rocksalt PbPo, temperature: 300 | self-consistent phonons (a learned potential corrected by r²SCAN+rVV10, on DFT's structure as the potential relaxed it when warm) | vibrational contribution to the free energy at 300 K by SCPH with an interatomic potential corrected to the r2SCAN level: -103.9 meV/atom | SCPH vibrational entropy S_vib at 300 K (r2SCAN-corrected potential): 118.4 J/(mol K)
chalcopyrite CuInS2, temperature: 300 | self-consistent phonons (a learned potential corrected by r²SCAN, on DFT's structure as the potential relaxed it when warm) | vibrational contribution to the free energy at 300 K by SCPH with an interatomic potential corrected to the r2SCAN level: -18.7 meV/atom | SCPH vibrational entropy S_vib at 300 K (r2SCAN-corrected potential): 132.8 J/(mol K) | onset temperature of phonon stability (SCPH, ML potential corrected to r²SCAN): 0.0 K | anharmonicity measure σ^A at 300 K without zero-point motion (SCPH, r2SCAN-corrected potential): 0.27
CsGa2OF5 (No. 109), temperature: 300 | self-consistent phonons (a learned potential corrected by r²SCAN, on DFT's structure as the potential relaxed it when warm) | vibrational contribution to the free energy at 300 K by SCPH with an interatomic potential corrected to the r2SCAN level: 13.7 meV/atom | SCPH vibrational entropy S_vib at 300 K (r2SCAN-corrected potential): 226.8 J/(mol K) | onset temperature of phonon stability (SCPH, ML potential corrected to r²SCAN): 0.0 K
cubic CsPbF3 (No. 221), temperature: 300 | self-consistent phonons (a learned potential corrected by r²SCAN, on DFT's structure as the potential relaxed it when warm) | vibrational contribution to the free energy at 300 K by SCPH with an interatomic potential corrected to the r2SCAN level: -67.6 meV/atom | SCPH vibrational entropy S_vib at 300 K (r2SCAN-corrected potential): 223.5 J/(mol K) | onset temperature of phonon stability (SCPH, ML potential corrected to r²SCAN): 280 K